DFT results

FrK2I2Br (Cm) by r2SCAN -> cell volume V (Z = 4) 1123 Å³, volume per atom 46.81 Å³
cesium tin chloride (#62) by r2SCAN+rVV10 -> cell volume V 666.8 Å³, number of formula units Z 4